Calculated properties

Calculations on tetragonal BaIrGe3 (space group I4mm, #107) with r2SCAN yield an a-axis resistivity at room temperature of 33 μΩ·cm and an electrical resistivity along the c axis at room temperature of 23 μΩ·cm.
With r2SCAN, we obtain for tetragonal Ti4AgGa7Al4 (001) (space group P-42m, #111) a surface formation energy of 1.4 J/m².
With r2SCAN, we obtain for skutterudite cobalt triphosphide an electric field gradient Vzz at Co of -3.45 ×10²¹ V/m², a quadrupole asymmetry parameter for cobalt of 0.00, a magnitude of e²qQ/h at the Co site of 35.1 MHz, a max. NQR freq. (Co) of 7.52 MHz, an electric field gradient Vzz at P of -5.71 ×10²¹ V/m² and a quadrupole asymmetry parameter for phosphorus of 0.73.
With r2SCAN, we obtain for Nd4O4Se3 (space group Amm2) (at 600 K) a median phonon MFP for thermal transport of 9.3 nm, a κ-weighted median phonon speed of 2.3 km s⁻¹ and a median lifetime of heat-carrying phonons of 4.6 ps.
Calculations on Ca2YPt4Ga3 (space group P-4m2) with r2SCAN yield a volume per atom of 20 Å³/atom.
Calculations on a neutral vacant Sc site (VSc) in monoclinic ScBi3S6 (space group P21/m, #11) (supercell size: 40 atoms, reference: pure elements) with MS-B86bl (remark: doubtful: it includes the strain energy of another functional's geometry) yield an E_f of 7.2 eV.
With r2SCAN+rVV10, we obtain for Rb3La3HfS8 (space group R-3m) an energy above the convex hull of 34 meV atom⁻¹, a cohesive energy per atom of 5.20 eV/atom, a D_calc of 3.99 g/cm3 and a ΔHf (incl. SOC) of -2.099 eV/atom.
Calculations on BiOI monolayer contacted by Cd(0001) with r2SCAN+rVV10 yield an unrelaxed W_sep of 0.348 J/m², an out-of-plane spacing between the 2D layer and the electrode of 3.50 angstrom, a WF of the contact of 3.89 eV and an E_vac(with sheet) − E_vac(without sheet) of 0.401 eV.
Calculations on tetragonal CaScCu2 (space group P4/mmm, #123) with r2SCAN yield an ε2^inter(0.5 eV) of 57, an ε2^inter(0.75 eV) of 44, an ε2^inter(1 eV) of 13, an ε2^inter(1.25 eV) of 7.2, an ε2^inter(1.5 eV) of 9.6 and an ε2^inter(2 eV) of 10.
Calculations on rhombohedral La3Ir2 (space group R-3c, #167) with r2SCAN yield a N(EF) of 0.43 per eV per atom.
Calculations on orthorhombic FeTaO4 (iron orthotantalate) (space group Pbcn, #60) with r2SCAN+U yield a me* of 5.50 m0.
Calculations on MgCdSeS (space group Pmm2) (-0.75% biaxial strain in the (001) plane) with HSE03 (remark: without LO-TO splitting) yield a highest optical phonon frequency at Γ of 276 cm⁻¹.